When ThFe2Si2 in I4/mmm (element: Fe) is calculated with r2SCAN, contact part, the contact hyperfine field at Fe is 7.10 T.